Computed values

rhombohedral B6As(10-11)/orthorhombic Zn2SnO4(100) [spinel (110)] interface; r²SCAN+rVV10; interfacial work of separation 2.25 J/m²; shortest interatomic distance across the interface 1.43 Å; interface dipole barrier 0.966 eV
trigonal Ge2Sb2Te5(0001)/trigonal Te(10-10) interface; r²SCAN+rVV10; interfacial work of separation 0.25 J/m²; shortest interatomic distance across the interface 3.46 Å; interface dipole barrier -0.06 eV
orthorhombic BaTiO3(100)/α-BaCu2S2(100) interface; r²SCAN+rVV10; interfacial work of separation 1.19 J/m²; shortest interatomic distance across the interface 2.40 Å
cubic ScPt(110)/tetragonal PbTiO3(100) interface; r²SCAN+rVV10 (remark: this method failed a lab check: work of separation); interfacial work of separation 1.95 J/m²
bcc Mo(110)/chalcopyrite ZnSnSb2(110) interface; r²SCAN+rVV10 (remark: this method failed a lab check: work of separation); interfacial work of separation 2.46 J/m²
hexagonal Sr(10-11)/tetragonal InGaP2(112) [zincblende (110)] interface; r²SCAN+rVV10 (remark: this method failed a lab check: work of separation); interfacial work of separation 1.59 J/m²
Im-3m W(100) on P4/nmm PbClF(001); r²SCAN+rVV10 (remark: this method failed a lab check: work of separation); interfacial work of separation 1.39 J/m²
tetragonal Sr2TiO4(001)/tetragonal Bi2OS2(001) interface; r²SCAN+rVV10; interfacial work of separation 0.90 J/m²; shortest interatomic distance across the interface 2.93 Å; interface dipole barrier -1.89 eV
hexagonal C(0001)/cubic SrTl(111) interface; r²SCAN+rVV10; interfacial work of separation 0.60 J/m²; shortest interatomic distance across the interface 2.82 Å; ΔΦ (C relative to SrTl) 1.87 eV
P-31m Ta2N(0001) on P63/mmc GaS(0001); r²SCAN+rVV10 (remark: this method failed a lab check: work of separation); interfacial work of separation 2.07 J/m²
C2/m CuAl(001) on Pm-3m LuMg(100); r²SCAN+rVV10; interfacial work of separation 3.46 J/m²; shortest interatomic distance across the interface 2.53 Å; ΔΦ (CuAl relative to LuMg) 1.22 eV
Pb(111) on a ZrSiO4(101) substrate; r²SCAN+rVV10 (remark: this method failed a lab check: a work of adhesion's change between two substrates); interfacial work of separation 0.64 J/m²; W_adh (upper limit 2 × metal surface energy) 0.64 J/m²; Young's contact angle 69 degrees
fcc Pd(110)/orthorhombic Pt2Ge3(100) interface; r²SCAN+rVV10; interfacial work of separation 3.74 J/m²; shortest interatomic distance across the interface 2.33 Å; ΔΦ (Pd relative to Pt2Ge3) 0.0587 eV
hexagonal WC(11-20)/orthorhombic Ca2Sn(100) interface; r²SCAN+rVV10 (remark: this method failed a lab check: work of separation); interfacial work of separation 2.25 J/m²
rhombohedral Bi2Se3(0001)/trigonal Ge2Sb2Te5(0001) interface; r²SCAN+rVV10; interfacial work of separation 0.328 J/m²; shortest interatomic distance across the interface 3.72 Å
rhombohedral CuAlO2(01-12)/orthorhombic InGaN2(100) [wurtzite (11-20)] interface; r²SCAN+rVV10; interfacial work of separation 1.37 J/m²; shortest interatomic distance across the interface 2.01 Å; interface dipole barrier -0.03 eV
fcc Rh(110)/rhombohedral RbNdSe2(0001) interface; r²SCAN+rVV10 (remark: this method failed a lab check: work of separation); interfacial work of separation 0.36 J/m²
tetragonal MgF2(100)/rhombohedral Sr2NI(10-14) interface; r²SCAN+rVV10; interfacial work of separation 0.652 J/m²; shortest interatomic distance across the interface 2.12 Å; interface dipole barrier 1.47 eV
β-Ta2N(10-10)/α-SeO2(100) interface; r²SCAN+rVV10 (remark: this method failed a lab check: work of separation); interfacial work of separation 4.32 J/m²
tetragonal Ba3In2O6(001)/TiO2(100) [P4_2/mnm] interface; r²SCAN+rVV10; interfacial work of separation 0.889 J/m²; shortest interatomic distance across the interface 1.81 Å; interface dipole barrier -2.74 eV
trigonal NiTe2(0001)/orthorhombic PtSi(011) interface; r²SCAN+rVV10; interfacial work of separation 1.14 J/m²; shortest interatomic distance across the interface 2.56 Å; ΔΦ (NiTe2 relative to PtSi) -0.404 eV
tetragonal TaO2(110)/1T'-MoTe2(001) interface; r²SCAN+rVV10; interfacial work of separation 0.305 J/m²; shortest interatomic distance across the interface 2.98 Å; ΔΦ (TaO2 relative to MoTe2) -0.00573 eV
orthorhombic CaBr2(100)/tetragonal ZnSnAs2(110) interface; r²SCAN+rVV10; interfacial work of separation 0.46 J/m²; shortest interatomic distance across the interface 2.62 Å; interface dipole barrier 0.82 eV
hexagonal C(0001)/orthorhombic PbZrO3(100) interface; r²SCAN+rVV10 (remark: this method failed a lab check: work of separation); interfacial work of separation 0.32 J/m²